## RbVBrCl₄ [C2/m, No. 12]
r2SCAN+SOC results
orbital moments (spins along b, V): -0.005 μB
orbital moments (spins along b, Br): 0.002 μB
orbital moments (spins along [0.44 0 1], V): -0.015 μB
orbital moments (spins along [0.44 0 1], Br): 0.003 μB

## Co₂NiInN [P4/mmm, No. 123]
r2SCAN+SOC results
orbital moments (spins along c, Ni): 0.006 μB
orbital moments (spins along c, N): 0.005 μB
orbital moments (spins along a, Co): 0.036 μB
orbital moments (spins along a, Ni): -0.010 μB
orbital moments (spins along a, N): 0.002 μB

## NbFe₄Ni [F4̄3m, No. 216]
r2SCAN+SOC results
orbital moments (spins along a, Nb): -0.030 μB
orbital moments (spins along a, Fe): 0.046 μB
orbital moments (spins along a, Ni): 0.085 μB

## BaSr₂VF₈ [P2/m, No. 10]
r2SCAN+SOC results
orbital moments (spins along b, V): -0.028 μB

## ScFe4Sn6 [I-42m]
r2SCAN+SOC results
orbital moments (spins along c, Sc): 0.000 μB

## Sc₈CoPd₂ [C2/m, No. 12]
r2SCAN+SOC results
orbital moments (spins along b, Co): 0.041 μB

## CrSeS [P6̄m2, No. 187]
r2SCAN+SOC results
orbital moments (spins along c, Se): 0.003 μB

## CrNiIr₆ [P4/mmm, No. 123]
r2SCAN+SOC results
orbital moments (spins along c, Cr): 0.046 μB
orbital moments (spins along a, Cr): 0.068 μB

## NaMnCrCl₆ [P3̄1c, No. 163]
r2SCAN+SOC results
orbital moments (spins along c, Cr): -0.018 μB
orbital moments (spins along [1 −1 0], Cr): -0.018 μB

## Ba₃SnN [Pm3̄m, No. 221]
r2SCAN+SOC results
orbital moments (spins along a, N): -0.013 μB

## MoCoPt₆ [C2/m, No. 12]
r2SCAN+SOC results
orbital moments (spins along [1 0 −0.88], Co): 0.065 μB

## L21 Fe₂NbGa
r2SCAN+SOC results
orbital moments (spins along c, Fe): 0.050 μB

## Ni₁₂CuAl₃ [P4/mmm, No. 123]
r2SCAN+SOC results
orbital moments (spins along c, Cu): 0.008 μB
orbital moments (spins along a, Cu): 0.005 μB

## Heusler Co2FeIn [Fm-3m]
r2SCAN+SOC results
orbital moments (spins along a, Co): 0.050 μB
orbital moments (spins along a, Fe): 0.047 μB

## VPdPt₂ [P4/mmm, No. 123]
r2SCAN+SOC results
orbital moments (spins along c, V): -0.021 μB
orbital moments (spins along c, Pt): 0.062 μB
orbital moments (spins along a, V): 0.003 μB
orbital moments (spins along a, Pt): 0.061 μB

## TiMn₂B₄ [Immm, No. 71]
r2SCAN+SOC results
orbital moments (spins along b, Ti): -0.008 μB

## VMnIr6 [P-6m2]
r2SCAN+SOC results
orbital moments (spins along [210], V): 0.007 μB
orbital moments (spins along [210], Mn): 0.083 μB
orbital moments (spins along b, V): 0.003 μB
orbital moments (spins along b, Mn): 0.083 μB

## V₂CrPtN [P4/mmm, No. 123]
r2SCAN+SOC results
orbital moments (spins along c, V): -0.012 μB
orbital moments (spins along c, Cr): 0.022 μB
orbital moments (spins along c, Pt): 0.004 μB
orbital moments (spins along a, V): 0.003 μB
orbital moments (spins along a, Pt): 0.003 μB

## Ni4Au [I4/m]
r2SCAN+SOC results
orbital moments (spins along c, Ni): 0.045 μB
orbital moments (spins along c, Au): 0.033 μB
orbital moments (spins along a, Ni): 0.045 μB
orbital moments (spins along a, Au): 0.032 μB

## Y₂Fe₃Ir₂B₄ [Fmmm, No. 69]
r2SCAN+SOC results
orbital moments (spins along a, Ir): 0.009 μB

## pyrite CoS₂
r2SCAN+SOC results
orbital moments (spins along a, Co): 0.027 μB

## Cu₄CrS₄ [I4̄2m, No. 121]
r2SCAN+SOC results
orbital moments (spins along c, Cr): -0.050 μB
orbital moments (spins along a, Cr): -0.044 μB

## CuNiSeS [R3m, No. 160]
r2SCAN+SOC results
orbital moments (spins along b, Ni): 0.074 μB
orbital moments (spins along b, S): -0.003 μB

## TiVFeRu [P4mm]
r2SCAN+SOC results
orbital moments (spins along c, V): -0.009 μB
orbital moments (spins along a, V): -0.013 μB